First-principles data

Rb₂LiCdF₆ in Fm3̄m / PET-MAD-S 1.6 (machine-learned potential) / Hill shear modulus: 21.07 GPa / E_VRH: 54.46 GPa / c11: 62.62 GPa / c12: 34.36 GPa / c44: 27.53 GPa / Poisson's ratio νH in the Hill approximation: 0.293
Y₂TiAlN in P4/mmm / r2SCAN / average interband dielectric loss factor ε″ over the 800–2500 nm band: 19
C₁₈H₁₈N₂O in P1̄ / r2SCAN+rVV10 / principal component of the electric field gradient at the oxygen site: 17.4 ×10²¹ V/m² / (Vxx − Vyy)/Vzz at the O site: 0.69 / O quadrupolar coupling constant CQ (absolute value): 10.8 MHz / highest zero-field quadrupole resonance frequency of the O nuclei: 3.01 MHz
BaCuBi₃ in Pmn2₁ / r2SCAN+rVV10 / spectral width of the indefinite-permittivity range: 0.00 eV / average interband dielectric loss factor ε″ over the 800–2500 nm band: 41
NaCuCrSe3 in P21/m / r2SCAN / Cu magnetic moment: -0.09 μB / Cr magnetic moment: 2.85 μB
TlV(SO₄)₂ in R3̄ / r2SCAN+U / minimum S–O interatomic distance: 1.45 Å / minimum V–O interatomic distance: 2.01 Å / minimum Tl–O interatomic distance: 2.96 Å
ZrRhSi₃ in Cmmm / r2SCAN / Re εr at 633 nm wavelength: 7.5 / imaginary part of the dielectric function at 633 nm: 19
Fe₃PdSb₈ in P2/m / r2SCAN / Fe 3d projected DOS at the Fermi level (states/eV per Fe atom): 0.33 / Pd 4d projected DOS at the Fermi level (states/eV per Pd atom): 0.080 / Sb 5s projected DOS at the Fermi level (states/eV per Sb atom): 0.013 / Sb 5p projected DOS at the Fermi level (states/eV per Sb atom): 0.11